Computed values

Compound & Space group & Method & Remark & Energy of NH3's fragments side by side in r2SCAN [eV] \\
\hline
tetragonal LuCo2Si2(001) & I4/mmm, tetragonal & DFT (r2SCAN) & on the Lu side of (001), nearest to Lu & -1.61 \\